Computed values

formula & symmetry & system & method & remark & result \\
\hline
Sr2AuAsO6 & C2/m & ε_biax = +0.75% in the (010) plane & r2SCAN & - & elastic strain energy 0.850 meV atom⁻¹; average in-plane stress (σ_xx + σ_yy)/2 (tensile > 0) 1.628 GPa \\
Mg2FeH6 & Fm-3m & [110], [001] shear strain component = +6.75% & WC & - & elastic strain energy 6.346 meV atom⁻¹; σ_shear 4.210 GPa \\
InCuTiCl6 & P312 & (0001) biaxial strain, ε_∥ = +1.5%, ε_⊥ = 0 & PET-OMAD-S (machine-learned potential) & - & elastic strain energy 2.261 meV atom⁻¹; average in-plane stress (σ_xx + σ_yy)/2 (tensile > 0) 0.926 GPa \\
NiTi & P-3 & [0001], [1-100] shear strain component = +1.12% & MEAM (force field) & doubtful: this method may have relaxed the cell to another structure than the given one & elastic strain energy 0.055 meV atom⁻¹; σ_shear 0.125 GPa \\
A15 Ti3Ir & - & +2.25% [110] uniaxial strain & PBEsol & - & elastic strain energy -0.001 meV atom⁻¹; uniaxial stress σ (positive in tension) 1.345 GPa \\
CaAu2GeS2Se2 & C2 & ε_biax = +1.2% in the (100) plane & MACE-MPA-0+D3(BJ) (machine-learned potential) & - & elastic strain energy 0.615 meV atom⁻¹; average in-plane stress (σ_xx + σ_yy)/2 (tensile > 0) 0.318 GPa \\
MgAg2SnSe4 & I-42m & +1.5% biaxial strain in the (110) plane, other dimensions held & PBEsol & - & elastic strain energy 3.899 meV atom⁻¹; average in-plane stress (σ_xx + σ_yy)/2 (tensile > 0) 1.624 GPa \\
Zn7Se4S2Te & Cm & [001], [010] shear strain component = +3.6% & PBEsol & - & elastic strain energy 3.602 meV atom⁻¹; σ_shear 1.449 GPa \\
ZnCN2 & R-3m & -2% [1-100] uniaxial strain & r2SCAN+rVV10 & - & elastic strain energy 1.793 meV atom⁻¹; uniaxial stress σ (positive in tension) -2.595 GPa \\
ZrW2NbC4 & C2/m & ε_biax = +2.4% in the (001) plane & r2SCAN & doubtful & elastic strain energy 26.49 meV atom⁻¹ \\
RbHS & P2_1/m & ε_biax = -1.5% in the (010) plane & LDA & - & elastic strain energy 0.925 meV atom⁻¹; average in-plane stress (σ_xx + σ_yy)/2 (tensile > 0) -0.415 GPa \\
chalcopyrite CdSnAs2 & I-42d & +3% uniaxial strain along [110], other dimensions held & PET-OMAD-S+D3(BJ) (machine-learned potential) & - & elastic strain energy 7.063 meV atom⁻¹; uniaxial stress σ (positive in tension) 2.724 GPa \\
Zn2GeSiN4 & I-42m & -3% strain along the [001] axis, no transverse cell relaxation & r2SCAN & - & elastic strain energy 9.871 meV atom⁻¹; uniaxial stress σ (positive in tension) -9.599 GPa \\
InGaS2 & R3m & ε_biax = -3% in the (0001) plane & rev-vdW-DF2 & - & elastic strain energy 15.35 meV atom⁻¹; average in-plane stress (σ_xx + σ_yy)/2 (tensile > 0) -3.566 GPa \\
Zr3TiO8 & P-43m & ε_biax = +1.6% in the (001) plane & SevenNet-l3i5 (machine-learned potential) & - & elastic strain energy 6.202 meV atom⁻¹; average in-plane stress (σ_xx + σ_yy)/2 (tensile > 0) 5.433 GPa \\
LiNO3 & R-3c & +1.5% strain along the [1-100] axis, no transverse cell relaxation & SevenNet-0+D3(BJ) (machine-learned potential) & - & elastic strain energy 0.694 meV atom⁻¹; uniaxial stress σ (positive in tension) 1.503 GPa \\
HgZn3STe3 & R3m & ε_biax = -0.75% in the (0001) plane & PBEsol & - & elastic strain energy 0.985 meV atom⁻¹; average in-plane stress (σ_xx + σ_yy)/2 (tensile > 0) -0.698 GPa \\
AlBN2 & P-4m2 & [100], [001] shear strain component = +1.5% & PET-MAD-S 1.6 (machine-learned potential) & - & elastic strain energy 1.266 meV atom⁻¹; σ_shear 3.351 GPa \\
SnGe2SiSe8 & P-4 & ε_biax = -1% in the (100) plane & PBEsol & - & elastic strain energy 0.914 meV atom⁻¹; average in-plane stress (σ_xx + σ_yy)/2 (tensile > 0) -0.505 GPa \\
C6H11NO2 & P-1 & +1.5% [010] uniaxial strain & r2SCAN+D3(BJ)-ATM & - & elastic strain energy 0.062 meV atom⁻¹ \\
Sn5S2SeTe2 & R-3m & ε_biax = -0.8% in the (0001) plane & r2SCAN & - & elastic strain energy 0.915 meV atom⁻¹; average in-plane stress (σ_xx + σ_yy)/2 (tensile > 0) -0.635 GPa \\
Be2Zn3S3Te2 & R3m & [0001], [1-100] shear strain component = +1.8% & PET-OMat-S+D3(BJ) (machine-learned potential) & - & elastic strain energy 0.538 meV atom⁻¹; σ_shear 0.465 GPa \\
Hg2Zn3Se4Te & R3m & -0.5% biaxial strain in the (0001) plane & SevenNet-l3i5+D3(BJ) (machine-learned potential) & - & elastic strain energy 0.356 meV atom⁻¹; average in-plane stress (σ_xx + σ_yy)/2 (tensile > 0) -0.437 GPa \\
InGaP2 & P3m1 & ε_biax = -4.5% in the (0001) plane & PBEsol & - & elastic strain energy 50.09 meV atom⁻¹; average in-plane stress (σ_xx + σ_yy)/2 (tensile > 0) -8.285 GPa \\